Computed values

Calculations on Zn2TeSe (Cm) with r2SCAN+rVV10 yield an elastic modulus c44 of 33.6 GPa, an elastic modulus c55 of 28.4 GPa, an elastic modulus c66 of 21.0 GPa, an elastic modulus c15 of 3.2 GPa, an elastic modulus c25 of 7.7 GPa and an elastic modulus c35 of -11.7 GPa.
Calculations on PbO2 (P2_1/m) with r2SCAN+rVV10 yield an elastic modulus c44 of 7.6 GPa, an elastic modulus c55 of 9.0 GPa, an elastic modulus c66 of 11.9 GPa, an elastic modulus c15 of 1.6 GPa, an elastic modulus c25 of 0.6 GPa and an elastic modulus c35 of -3.5 GPa.
Calculations on Zr6ON2 (Pnnm) with r2SCAN yield an elastic modulus c44 of 96.1 GPa, an elastic modulus c55 of 83.9 GPa and an elastic modulus c66 of 80.2 GPa.
Calculations on CdZnSi2P4 (I-4) with r2SCAN yield an elastic modulus c11 of 136 GPa, an elastic modulus c12 of 60.3 GPa, an elastic modulus c13 of 67.3 GPa, an elastic modulus c33 of 128 GPa, an elastic modulus c44 of 66.0 GPa and an elastic modulus c66 of 63.2 GPa.
Calculations on RuRh2Pd (R-3m) with r2SCAN yield an elastic modulus c11 of 497 GPa, an elastic modulus c12 of 173 GPa, an elastic modulus c13 of 134 GPa, an elastic modulus c33 of 480 GPa, an elastic modulus c44 of 101 GPa and an elastic modulus c14 of 28.6 GPa.
Calculations on Sc6SbAs3P2 (C2/m) with r2SCAN yield an elastic modulus c46 of -7.6 GPa.
With r2SCAN, we obtain for Hf4InAlN2 (P-6m2) an elastic modulus c11 of 308 GPa, an elastic modulus c12 of 79.5 GPa, an elastic modulus c13 of 103 GPa, an elastic modulus c33 of 267 GPa and an elastic modulus c44 of 115 GPa.
With r2SCAN+U, we obtain for BaCrP2O7 (P-1) an elastic modulus c24 of -2.3 GPa, an elastic modulus c25 of 13.7 GPa, an elastic modulus c26 of -6.0 GPa, an elastic modulus c34 of 0.5 GPa, an elastic modulus c35 of -4.0 GPa and an elastic modulus c36 of -5.0 GPa.
Calculations on Sc2ZrNiCu2Al3 (Amm2) with r2SCAN yield an elastic modulus c11 of 137 GPa, an elastic modulus c12 of 103 GPa, an elastic modulus c13 of 108 GPa, an elastic modulus c22 of 183 GPa, an elastic modulus c23 of 65.8 GPa and an elastic modulus c33 of 183 GPa.
Calculations on hexagonal SrCoO3 with r2SCAN+U (remark: elastically unstable) yield an elastic modulus c11 of 182 GPa, an elastic modulus c12 of 70.8 GPa, an elastic modulus c13 of 38.8 GPa, an elastic modulus c33 of 286 GPa and an elastic modulus c44 of -29.6 GPa.
With r2SCAN, we obtain for Ag2MnGaS4 (I-4) an elastic modulus c16 of -0.8 GPa.
Calculations on Rh7Sn3 (C2/m) with r2SCAN yield an elastic modulus c11 of 318 GPa, an elastic modulus c12 of 169 GPa, an elastic modulus c13 of 145 GPa, an elastic modulus c22 of 296 GPa, an elastic modulus c23 of 169 GPa and an elastic modulus c33 of 304 GPa.
Calculations on Sr2CaGa2Ge2 (Immm) with r2SCAN yield an elastic modulus c11 of 120 GPa, an elastic modulus c12 of 17.0 GPa, an elastic modulus c13 of 22.3 GPa, an elastic modulus c22 of 83.0 GPa, an elastic modulus c23 of 21.8 GPa and an elastic modulus c33 of 92.7 GPa.
With r2SCAN, we obtain for TiFeAs (P4/nmm) an elastic modulus c11 of 212 GPa, an elastic modulus c12 of 131 GPa, an elastic modulus c13 of 110 GPa, an elastic modulus c33 of 218 GPa, an elastic modulus c44 of 67.9 GPa and an elastic modulus c66 of 141 GPa.
Calculations on Zn3MnF8 (Cm) with r2SCAN+U yield an elastic modulus c44 of 9.2 GPa, an elastic modulus c55 of 9.2 GPa, an elastic modulus c66 of 12.6 GPa, an elastic modulus c15 of 12.3 GPa, an elastic modulus c25 of 7.2 GPa and an elastic modulus c35 of 15.0 GPa.
Calculations on TaF5 (C2/m) with r2SCAN+rVV10 yield an elastic modulus c46 of 0.5 GPa.